Computed values

r²SCAN run on Pd4BaF12 (Im-3m) finished: energy above the convex hull = 75 meV atom⁻¹, cohesive energy = 3.61 eV atom⁻¹, density of states at the Fermi level = 0.14 per eV per atom, Sommerfeld parameter γ from the bare DOS at E_F = 5.6 mJ/(mol K²), density = 4.63 g/cm³
r²SCAN run on CrZrB4 (Cmmm) finished: energy above the convex hull = 0.0 meV atom⁻¹, cohesive energy = 6.38 eV atom⁻¹, density of states at the Fermi level = 0.22 per eV per atom, Sommerfeld parameter γ from the bare DOS at E_F = 3.06 mJ/(mol K²), density = 5.70 g/cm³
r²SCAN+rVV10 run on a-B0.37C0.27N0.31H0.05 (ρ = 2.925 g/cm³) (remark: a learned potential made the glass; the glass is under strong stress) finished: phonon entropy S_ph (T = 300 K) = 0.611 k_B per atom, zero-point energy = 161 meV atom⁻¹
r²SCAN run on PtCoSc2 (P4/mmm) finished: energy above the convex hull = 0.0 meV atom⁻¹, cohesive energy = 5.47 eV atom⁻¹, density of states at the Fermi level = 0.35 per eV per atom, Sommerfeld parameter γ from the bare DOS at E_F = 3.28 mJ/(mol K²), density = 8.49 g/cm³, formation enthalpy with spin-orbit coupling = -0.846 eV atom⁻¹
r²SCAN, harmonic, at constant volume run on Zn2MgP2 (P-3m1) finished: r2SCAN harmonic phonon heat capacity at 298 K = 114.5 J/(mol K)
PBEsol+DMFT run on Fe3B (I-42m), -3.6% biaxial strain in the (100) plane, other dimensions held finished: Sommerfeld coefficient = 32.560 mJ/(mol K²)
r²SCAN run on RuPuSr2O6 (P21/c) finished: energy above the convex hull = 31 meV atom⁻¹, cohesive energy = 5.71 eV atom⁻¹, density of states at the Fermi level = 0.13 per eV per atom, Sommerfeld parameter γ from the bare DOS at E_F = 3.2 mJ/(mol K²), density = 7.39 g/cm³, formation enthalpy with spin-orbit coupling = -2.713 eV atom⁻¹
PBEsol+DMFT run on GaCo3 (Cmcm) finished: Sommerfeld coefficient = 73.64 mJ/(mol K²)
r²SCAN run on Sn2PdRhLa (P4/nmm) finished: energy above the convex hull = 9 meV atom⁻¹, cohesive energy = 4.84 eV atom⁻¹, density of states at the Fermi level = 0.49 per eV per atom, Sommerfeld parameter γ from the bare DOS at E_F = 5.75 mJ/(mol K²), density = 8.75 g/cm³, formation enthalpy with spin-orbit coupling = -0.835 eV atom⁻¹
PBEsol+DMFT run on NbWSSe3 (P3m1), at 4 GPa finished: Sommerfeld coefficient = 7.638 mJ/(mol K²)
r²SCAN run on scheelite-type VHoO4 finished: constant-volume heat capacity at 50 K = 16.2 J/(mol K), constant-volume heat capacity at 100 K = 46.8 J/(mol K), constant-volume heat capacity at 200 K = 88.2 J/(mol K), constant-volume heat capacity at 298 K = 110.4 J/(mol K), constant-volume heat capacity at 600 K = 136.2 J/(mol K), constant-volume heat capacity at 1000 K = 144.6 J/(mol K)
PBEsol+DMFT run on Ni2CoFe5 (I4/mmm), -2% biaxial strain in the (001) plane finished: Sommerfeld coefficient = 145.68 mJ/(mol K²)
r²SCAN run on NiLaSi2 (Cmcm) finished: energy above the convex hull = 0.0 meV atom⁻¹, cohesive energy = 5.31 eV atom⁻¹, density of states at the Fermi level = 0.41 per eV per atom, Sommerfeld parameter γ from the bare DOS at E_F = 3.88 mJ/(mol K²), density = 5.85 g/cm³
PBEsol+DMFT run on AgTi (R-3m) finished: Sommerfeld coefficient = 9.270 mJ/(mol K²)
r²SCAN run on Fe5NbTa6 (Immm) finished: energy above the convex hull = 91 meV atom⁻¹, cohesive energy = 6.45 eV atom⁻¹, density of states at the Fermi level = 0.78 per eV per atom, Sommerfeld parameter γ from the bare DOS at E_F = 22.0 mJ/(mol K²), density = 13.5 g/cm³, formation enthalpy with spin-orbit coupling = -0.002 eV atom⁻¹
PET-MAD, harmonic, at constant volume, on a structure that the potential relaxed and DFT didn't run on Al2PdBaO5 (C2) finished: MLIP harmonic C_V(298 K) = 162.9 J/(mol K)
PBEsol+DMFT run on 2H-NbSe2 finished: Sommerfeld coefficient = 8.391 mJ/(mol K²) [observed: Sommerfeld coefficient 20.49 mJ/(mol K²)]
r²SCAN run on amorphous W68Y20Al12 (remark: a learned potential made the glass; the alloy has partly unmixed) finished: density of states at the Fermi level = 0.72 per eV per atom, bare electronic specific heat coefficient = 2.0 ×10⁻⁴ k_B/K per atom
PBEsol+DMFT run on Ag3Ni (Pmmm) finished: Sommerfeld coefficient = 8.020 mJ/(mol K²)
r²SCAN run on Co3CuSb12 (R-3) finished: energy above the convex hull = 45 meV atom⁻¹, cohesive energy = 3.10 eV atom⁻¹, density of states at the Fermi level = 0.28 per eV per atom, Sommerfeld parameter γ from the bare DOS at E_F = 10.6 mJ/(mol K²), density = 7.38 g/cm³, formation enthalpy with spin-orbit coupling = -0.058 eV atom⁻¹
r²SCAN run on Al3GaTi2 (Cmmm) finished: energy above the convex hull = 1 meV atom⁻¹, cohesive energy = 4.31 eV atom⁻¹, density of states at the Fermi level = 0.40 per eV per atom, Sommerfeld parameter γ from the bare DOS at E_F = 5.70 mJ/(mol K²), density = 4.36 g/cm³
r²SCAN run on TaCr2 (Fd-3m) finished: S_vib(50 K) = 5.4 J/(mol K), S_vib(100 K) = 22.5 J/(mol K), S_vib(200 K) = 57.6 J/(mol K), S_vib(298 K) = 83.4 J/(mol K), S_vib(600 K) = 133.2 J/(mol K), S_vib(1000 K) = 171.0 J/(mol K) [observed: standard entropy 88.1 J/(mol K) (cubic, 298 K)]
r²SCAN run on SrB5O7F3 (Cmc21) finished: constant-volume heat capacity at 50 K = 35 J/(mol K), constant-volume heat capacity at 100 K = 85 J/(mol K), constant-volume heat capacity at 200 K = 160 J/(mol K), constant-volume heat capacity at 298 K = 219 J/(mol K), constant-volume heat capacity at 600 K = 322 J/(mol K), constant-volume heat capacity at 1000 K = 366 J/(mol K)
r²SCAN run on La6In2CN (Fm-3m) finished: energy above the convex hull = 0.0 meV atom⁻¹, cohesive energy = 4.83 eV atom⁻¹, density of states at the Fermi level = 0.46 per eV per atom, Sommerfeld parameter γ from the bare DOS at E_F = 10.8 mJ/(mol K²), density = 6.42 g/cm³